First-principles data

* Co5Ga (space group C2/m, monoclinic): PBEsol+DMFT electronic specific-heat coefficient γ 94.02 mJ/(mol K²)
* Ni2Ga: DFT (r2SCAN) excess volume relative to the pure elements -14.63 %, formation energy (E_form) -87.27 kJ/mol, energy above competing phases 8.85 kJ/mol, modulus of elasticity 170.600 GPa, bulk modulus B 190.8 GPa, elastic shear modulus 63.1 GPa
* 6H-perovskite Ba3MgSb2O9: DFT (r2SCAN) heat capacity C_v at 50 K 68 J/(mol K), heat capacity C_v at 100 K 148 J/(mol K), heat capacity C_v at 200 K 250 J/(mol K), heat capacity C_v at 298 K 300 J/(mol K), heat capacity C_v at 600 K 351 J/(mol K), heat capacity C_v at 1000 K 366 J/(mol K)
* L12 VPt3, [001] axis strained uniaxially by +1.5%: PBEsol+DMFT electronic specific-heat coefficient γ 44.20 mJ/(mol K²)
* Ti3GaC (space group Pm-3m, cubic): DFT (r2SCAN) E_above_hull 54 meV/atom, crystal binding energy relative to isolated atoms 5.61 eV atom⁻¹, Fermi-level density of states 0.56 per eV per atom, unrenormalised electronic heat capacity coefficient 6.60 mJ/(mol K²), density 5.25 g cm⁻³
* Cr2PSe6 (space group P-31m): r2SCAN+rVV10 E_above_hull 52 meV/atom, crystal binding energy relative to isolated atoms 3.49 eV atom⁻¹, Fermi-level density of states 0.42 per eV per atom, unrenormalised electronic heat capacity coefficient 9.00 mJ/(mol K²), density 5.38 g cm⁻³
* amorphous Hf50La39Si11 oxynitride with 47% N: r2SCAN+rVV10 (remark: a learned potential made the glass) vibrational entropy at 300 K 2.69 k_B per atom, vibrational zero-point energy 64.7 meV/atom
* Ca2MnPd5Cu2 (space group P4/mbm, tetragonal): DFT (r2SCAN) E_above_hull 65 meV/atom, crystal binding energy relative to isolated atoms 4.04 eV atom⁻¹, Fermi-level density of states 0.27 per eV per atom, unrenormalised electronic heat capacity coefficient 6.3 mJ/(mol K²), density 7.82 g cm⁻³
* Ag2Zn3F8 (space group C2/m, monoclinic): DFT (r2SCAN) entropy of lattice vibrations at 50 K 56 J/(mol K), entropy of lattice vibrations at 100 K 140 J/(mol K), entropy of lattice vibrations at 200 K 289 J/(mol K), entropy of lattice vibrations at 298 K 398 J/(mol K), entropy of lattice vibrations at 600 K 611 J/(mol K), entropy of lattice vibrations at 1000 K 774 J/(mol K)
* Sc6Ni5Ga (space group Cmmm, orthorhombic): DFT (r2SCAN) E_above_hull 24 meV/atom, crystal binding energy relative to isolated atoms 4.68 eV atom⁻¹, Fermi-level density of states 0.70 per eV per atom, unrenormalised electronic heat capacity coefficient 19.9 mJ/(mol K²), density 5.43 g cm⁻³
* La4O4S3 (space group Amm2, orthorhombic): DFT (r2SCAN) entropy of lattice vibrations at 50 K 26 J/(mol K), entropy of lattice vibrations at 100 K 89 J/(mol K), entropy of lattice vibrations at 200 K 209 J/(mol K), entropy of lattice vibrations at 298 K 300 J/(mol K), entropy of lattice vibrations at 600 K 478 J/(mol K), entropy of lattice vibrations at 1000 K 616 J/(mol K)
* ScMnRu (space group Imma): DFT (r2SCAN) E_above_hull 6 meV/atom, crystal binding energy relative to isolated atoms 4.90 eV atom⁻¹, Fermi-level density of states 0.71 per eV per atom, unrenormalised electronic heat capacity coefficient 5.04 mJ/(mol K²), density 6.88 g cm⁻³